r2SCAN+rVV10 run on SnGeTe3 [P-31m, trigonal], evaluated at temperature T = 300 K finished: median phonon MFP for thermal transport = 30 nm, median phonon group velocity (heat-carrying modes) = 1.5 km/s, median τ_ph (heat carriers) = 16 ps
r2SCAN run on TiNbMoCo [F-43m, cubic] finished: unscreened Drude plasma frequency ħω_p = 3.95 eV, lowest of the three principal unscreened plasma energies = 3.89 eV, lowest plasmon energy = 15.09 eV, percentage of solar radiation absorbed by an opaque slab = 36 %, visible transmittance T_vis at a film thickness of 10 nm = 9 %, interband ε_2 averaged over 800–2500 nm = 52
HSE06 run on CuCd2GaTe4 [I-42m], (101) surface, ending in half a plane of Cu over Te, from the bulk band edges finished: surface electron affinity = 4.00 eV
r2SCAN+rVV10 run on CaZn3Sb3 [P6_3/m, hexagonal] finished: formation energy from the elements = -0.27 eV/atom
HSE06 run on Ca2PdO4 [Pbam, orthorhombic], lithium incorporated on the calcium sublattice (remark: further charges may be stable) finished: (0/-) defect level above the top of the valence band = 0.43 eV, (0/-) defect level below the bottom of the conduction band = 2.01 eV
HSE06 on a learned potential's paths run on PbSeO3 [P2_1/m, monoclinic], lead hopping between interstitial positions, ion charge: 2, path: the easiest finished: migration barrier = 0.76 eV
r2SCAN with HSE06 band edges run on SrSnSi3O9 [P-6c2, hexagonal], aluminum incorporated on the tin sublattice (remark: further charges may be stable) finished: photoluminescence linewidth at 300 K for recombination of a conduction-band electron with the defect in charge state 0 = 0.84 eV
HSE06 run on BiMgSbO6 [P321, trigonal] finished: calculated minimum vertical gap between the valence and conduction bands = 1.93 eV
HSE06 run on Cs2CaEuSb2 [P-4m2, tetragonal] finished: calculated bandgap energy = 2.01 eV
r2SCAN+rVV10 run on Ba2HOAt [C2/m, monoclinic], evaluated at temperature T = 600 K finished: wavenumber below which modes carry 50% of the heat in a polycrystal with 100 nm grains = 44 cm^-1, wavenumber below which modes carry 90% of the heat in a polycrystal with 100 nm grains = 342 cm^-1
r2SCAN run on Pd4Au4In [I4/mmm, tetragonal] finished: compression modulus = 160 GPa
r2SCAN run on LuP3O9 [Cc, monoclinic] finished: largest thickness-shear coupling k² = 1.0 %, largest effective transverse piezoelectric coefficient of a clamped film = 0.23 C m⁻², highest figure of merit for piezoelectric energy harvesting = 1.1 GPa
r2SCAN+rVV10 with HSE06 band edges run on TaN(100) [Fm-3m] deposited on SrSe(100) [Fm-3m] (remark: this method failed a lab check: a barrier's change between two metals on one substrate) finished: Schottky barrier Φ_n = 0.435 eV, Schottky barrier Φ_p = 2.50 eV
r2SCAN + SOC run on KHgAs [P6_3/mmc, hexagonal] (remark: The undoped crystal's own electrons and holes change the coefficient by 10 μV/K or more up to 10²⁰ per cm³ at 300 K, up to 10²⁰ at 600 K and up to 10²⁰ at 900 K, and the second set's often at heavier doping and lower temperature too. Those values, of which some even have their sign reversed, hang on the gap, and on giving electrons and holes the same relaxation time. r2SCAN usually makes a gap too narrow) finished: intrinsic σ/τ along the a axis at 300 K = 2.9 ×10¹⁸ per Ω m s, intrinsic σ/τ along the a axis at 600 K = 8.8 ×10¹⁸ per Ω m s, intrinsic σ/τ along the a axis at 900 K = 16 ×10¹⁸ per Ω m s, undoped conductivity σ along lattice vector c divided by scattering time τ at 300 K = 0.081 ×10¹⁸ per Ω m s, undoped conductivity σ along lattice vector c divided by scattering time τ at 600 K = 0.17 ×10¹⁸ per Ω m s, undoped conductivity σ along lattice vector c divided by scattering time τ at 900 K = 0.21 ×10¹⁸ per Ω m s
r2SCAN run on Y6IrO12 [R-3], (10-11) surface, ending in O over O and Y, from the bulk band edges finished: E_vac − E_VBM = 6.03 eV
PBEsol run on SnGeO4 [Pmma], 2 + 2 superlattice finished: volumetric mass density = 5.797 g/cm^3, mean nearest-neighbour (NN) spacing = 1.930 Å, lattice constant a = 3.867 Å, cell parameter along the b axis = 3.877 Å, unit-cell edge length c = 9.757 Å, mean Sn–neighbor distance (6 nearest neighbors) = 2.046 Å
r2SCAN run on MgGa6 [P4/mmm, tetragonal] finished: imaginary dielectric function ε_2 (interband only) at 0.5 eV = 82, imaginary dielectric function ε_2 (interband only) at 0.75 eV = 75, imaginary dielectric function ε_2 (interband only) at 1 eV = 68, imaginary dielectric function ε_2 (interband only) at 1.25 eV = 51, imaginary dielectric function ε_2 (interband only) at 1.5 eV = 52, imaginary dielectric function ε_2 (interband only) at 2 eV = 33
r2SCAN run on Pd6InSb [P4/mmm, tetragonal] finished: imaginary dielectric function ε_2 (interband only) at 0.5 eV = 41, imaginary dielectric function ε_2 (interband only) at 0.75 eV = 47, imaginary dielectric function ε_2 (interband only) at 1 eV = 62, imaginary dielectric function ε_2 (interband only) at 1.25 eV = 51, imaginary dielectric function ε_2 (interband only) at 1.5 eV = 41, imaginary dielectric function ε_2 (interband only) at 2 eV = 33
r2SCAN+rVV10 run on Hg2GeSiAs4 [I-4, tetragonal], evaluated at temperature T = 300 K finished: median phonon MFP for thermal transport = 14 nm, median phonon group velocity (heat-carrying modes) = 1.6 km/s, median τ_ph (heat carriers) = 11 ps
HSE06 run on K2OsO2F4 [I4/mmm, tetragonal] finished: calculated bandgap energy = 3.13 eV
r2SCAN run on LaRhAl4Ge2 [P4/mmm, tetragonal] finished: formation energy from the elements = -0.69 eV/atom
HSE06 run on orthorhombic perovskite NaNiF3, (010) surface plane, top layer NaF, then F, from the bulk band edges finished: surface electron affinity = 0.99 eV
r2SCAN run on SrAu5 [F-43m, cubic] finished: main component V_zz of the EFG tensor at Sr = 0.00 ×10²¹ V/m²
r2SCAN run on TiMnAu4 [P4/mmm, tetragonal] finished: unscreened Drude plasma frequency ħω_p = 4.06 eV, lowest of the three principal unscreened plasma energies = 3.86 eV, lowest plasmon energy = 10.90 eV, percentage of solar radiation absorbed by an opaque slab = 47 %, visible transmittance T_vis at a film thickness of 10 nm = 28 %, hyperbolic bandwidth = 0.00 eV